{"formula": "NH₄VO(PO₄)·H₂O", "sg": "No. 4", "xc": "r2SCAN+U+rVV10 shifted to the HSE06 gap", "direct absorption edge (α = 1 μm⁻¹) [eV]": 4.01, "calculated absorption onset energy minus bandgap [eV]": 0.02, "direct absorption edge (α = 10 μm⁻¹) [eV]": 5.59, "α_direct at λ = 589 nm [per μm]": 0.00, "ideal solar cell efficiency for a 0.5 μm thick absorber with direct absorption only [%]": 0.0}
{"formula": "Mn2TiO6", "sg": "P-31m", "xc": "r2SCAN+U shifted to the HSE06 gap", "direct absorption edge (α = 1 μm⁻¹) [eV]": 3.03, "calculated absorption onset energy minus bandgap [eV]": 0.11, "direct absorption edge (α = 10 μm⁻¹) [eV]": 3.26, "α_direct at λ = 589 nm [per μm]": 0.00, "ideal solar cell efficiency for a 0.5 μm thick absorber with direct absorption only [%]": 4.1}
{"formula": "ZnNa₂Si₂S₆", "sg": "No. 9", "xc": "r2SCAN shifted to the HSE06 gap", "direct absorption edge (α = 1 μm⁻¹) [eV]": 4.54, "calculated absorption onset energy minus bandgap [eV]": 0.21, "direct absorption edge (α = 10 μm⁻¹) [eV]": 4.90, "α_direct at λ = 589 nm [per μm]": 0.00, "ideal solar cell efficiency for a 0.5 μm thick absorber with direct absorption only [%]": 0.0}
{"formula": "C₁₀H₁₈N₈O₁₄U", "sg": "No. 2", "xc": "r2SCAN+rVV10 shifted to the HSE06 gap", "direct absorption edge (α = 1 μm⁻¹) [eV]": 3.80, "calculated absorption onset energy minus bandgap [eV]": 0.15, "direct absorption edge (α = 10 μm⁻¹) [eV]": 5.04, "α_direct at λ = 589 nm [per μm]": 0.00, "ideal solar cell efficiency for a 0.5 μm thick absorber with direct absorption only [%]": 0.2}
{"formula": "Mn₃As₂O₈", "sg": "No. 14", "xc": "r2SCAN+U shifted to the HSE06 gap", "direct absorption edge (α = 1 μm⁻¹) [eV]": 4.15, "calculated absorption onset energy minus bandgap [eV]": 1.07, "direct absorption edge (α = 10 μm⁻¹) [eV]": 5.47, "α_direct at λ = 589 nm [per μm]": 0.00, "ideal solar cell efficiency for a 0.5 μm thick absorber with direct absorption only [%]": 0.1}
{"formula": "NpNa₂Rb₃O₆", "sg": "No. 12", "xc": "r2SCAN shifted to the HSE06 gap with spin–orbit coupling", "direct absorption edge (α = 1 μm⁻¹) [eV]": 3.01, "calculated absorption onset energy minus bandgap [eV]": 0.08, "direct absorption edge (α = 10 μm⁻¹) [eV]": 4.63, "α_direct at λ = 589 nm [per μm]": 0.00, "ideal solar cell efficiency for a 0.5 μm thick absorber with direct absorption only [%]": 3.4}
{"formula": "C₂H₁₀Ga₂Ge₄N₂O₁₂", "sg": "No. 2", "xc": "r2SCAN+rVV10 shifted to the HSE06 gap", "direct absorption edge (α = 1 μm⁻¹) [eV]": 5.79, "calculated absorption onset energy minus bandgap [eV]": 0.12, "direct absorption edge (α = 10 μm⁻¹) [eV]": 6.31, "α_direct at λ = 589 nm [per μm]": 0.00, "ideal solar cell efficiency for a 0.5 μm thick absorber with direct absorption only [%]": 0.0}
{"formula": "orpiment (As₂S₃)", "xc": "r2SCAN+rVV10 shifted to the HSE06 gap", "direct absorption edge (α = 1 μm⁻¹) [eV]": 2.94, "calculated absorption onset energy minus bandgap [eV]": 0.22, "direct absorption edge (α = 10 μm⁻¹) [eV]": 3.13, "α_direct at λ = 589 nm [per μm]": 0.00, "ideal solar cell efficiency for a 0.5 μm thick absorber with direct absorption only [%]": 4.7}
{"formula": "Cs5Br4Cl", "sg": "Immm", "xc": "r2SCAN+rVV10 shifted to the HSE06 gap", "direct absorption edge (α = 1 μm⁻¹) [eV]": 5.65, "calculated absorption onset energy minus bandgap [eV]": 0.05, "direct absorption edge (α = 10 μm⁻¹) [eV]": 6.17, "α_direct at λ = 589 nm [per μm]": 0.00, "ideal solar cell efficiency for a 0.5 μm thick absorber with direct absorption only [%]": 0.0}
{"formula": "Rb₄Mo₅O₁₅(SeO₃)₂·2H₂O", "sg": "No. 5", "xc": "r2SCAN shifted to the HSE06 gap", "direct absorption edge (α = 1 μm⁻¹) [eV]": 4.21, "calculated absorption onset energy minus bandgap [eV]": 0.10, "direct absorption edge (α = 10 μm⁻¹) [eV]": 4.95, "α_direct at λ = 589 nm [per μm]": 0.00, "ideal solar cell efficiency for a 0.5 μm thick absorber with direct absorption only [%]": 0.0}
{"formula": "WCs₂O₄", "sg": "No. 12", "xc": "r2SCAN shifted to the HSE06 gap", "direct absorption edge (α = 1 μm⁻¹) [eV]": 6.64, "calculated absorption onset energy minus bandgap [eV]": 0.34, "direct absorption edge (α = 10 μm⁻¹) [eV]": 6.74, "α_direct at λ = 589 nm [per μm]": 0.00, "ideal solar cell efficiency for a 0.5 μm thick absorber with direct absorption only [%]": 0.0}
{"formula": "C11H13NO3", "sg": "P21", "xc": "r2SCAN+rVV10 shifted to the HSE06 gap", "direct absorption edge (α = 1 μm⁻¹) [eV]": 3.93, "calculated absorption onset energy minus bandgap [eV]": 0.03, "direct absorption edge (α = 10 μm⁻¹) [eV]": 3.96, "α_direct at λ = 589 nm [per μm]": 0.00, "ideal solar cell efficiency for a 0.5 μm thick absorber with direct absorption only [%]": 0.1}
{"formula": "AgPO₂F₂", "sg": "No. 15", "xc": "r2SCAN shifted to the HSE06 gap", "direct absorption edge (α = 1 μm⁻¹) [eV]": 4.76, "calculated absorption onset energy minus bandgap [eV]": 1.18, "direct absorption edge (α = 10 μm⁻¹) [eV]": 7.40, "α_direct at λ = 589 nm [per μm]": 0.00, "ideal solar cell efficiency for a 0.5 μm thick absorber with direct absorption only [%]": 0.0}
{"formula": "V₄Mn₂Ba₃O₁₄F₂", "sg": "No. 12", "xc": "r2SCAN+U shifted to the HSE06 gap", "direct absorption edge (α = 1 μm⁻¹) [eV]": 3.99, "calculated absorption onset energy minus bandgap [eV]": 0.07, "direct absorption edge (α = 10 μm⁻¹) [eV]": 4.02, "α_direct at λ = 589 nm [per μm]": 0.00, "ideal solar cell efficiency for a 0.5 μm thick absorber with direct absorption only [%]": 0.0}
{"formula": "BiGeSbO6", "sg": "P-31c", "xc": "r2SCAN shifted to the HSE06 gap", "direct absorption edge (α = 1 μm⁻¹) [eV]": 4.21, "calculated absorption onset energy minus bandgap [eV]": 0.48, "direct absorption edge (α = 10 μm⁻¹) [eV]": 4.72, "α_direct at λ = 589 nm [per μm]": 0.00, "ideal solar cell efficiency for a 0.5 μm thick absorber with direct absorption only [%]": 0.0}
{"formula": "CsPrS₂O₈", "sg": "No. 52", "xc": "r2SCAN shifted to the HSE06 gap", "remark": "4f levels left out", "direct absorption edge (α = 1 μm⁻¹) [eV]": 7.41, "calculated absorption onset energy minus bandgap [eV]": 0.09, "direct absorption edge (α = 10 μm⁻¹) [eV]": 7.66, "α_direct at λ = 589 nm [per μm]": 0.00, "ideal solar cell efficiency for a 0.5 μm thick absorber with direct absorption only [%]": 0.0}